## Sr$_2$Co$_2$O$_5$ (space group Pnma, orthorhombic)
r2SCAN+U results
maximal altermagnetic spin-splitting energy: 0.11 eV
average altermagnetic spin splitting: 0.019 eV
stabilization energy of the best altermagnetic state over the best non-altermagnetic state: 21.3 meV per magnetic atom

## LiTcN$_2$ (space group P6$_3$/mmc, hexagonal)
HSE06 results
calculated band-gap energy: 0.7 eV

## Ti$_3$Nb$_2$Si$_3$ (space group P6$_3$/mcm, hexagonal)
r2SCAN results
ρ: 5.36 g/cc
E$_{compound}$ − E$_{competing}$ phases: 80 meV per atom
cohesive energy: 5.84 eV/atom
DOS at E$_F$: 0.68 per eV per atom

## YSn$_3$Sb$_4$ (space group Pm$\bar{3}$m, cubic), wavelength: 532, thickness: 10
PBE, from the optical spectrum results
free-carrier plasma frequency ω$_p$: 5.40 eV

## LuYS$_2$ (space group P4/mmm, tetragonal)
r2SCAN results
ρ: 6.74 g/cc
E$_{compound}$ − E$_{competing}$ phases: 13 meV per atom
cohesive energy: 5.74 eV/atom
DOS at E$_F$: 0.43 per eV per atom

## Fe$_3$NiAs$_4$ (space group P2$_1$/m, monoclinic)
r2SCAN results
maximum atomic magnetic moment μ$_{max}$: 2.11 μ_B
magnetisation μ$_{0M}$: 0.00 T
Fermi-level spin polarization magnitude: 0.0 %

## MgGa$_2$Te$_4$ (space group I$\bar{4}$, tetragonal)
r2SCAN results
average volume per atom: 33 Å³ per atom

## Na$_3$Li$_5$Si$_2$O$_8$ (space group C2/c, monoclinic)
r2SCAN results
electronic part of the relative permittivity (ε$_{el}$): 2.46
minimum optical vibrational frequency: 65 cm^-1
highest optical phonon frequency for q → 0 including the nonanalytic term: 993 cm^-1
polar coupling factor 1/ε(∞) − 1/ε(0): 0.297